Calculated properties

formula; space group; functional; volume of the conventional unit cell [Å³]; number of atoms in the cell
W10O29; P2/m; rVV10; 1115; 78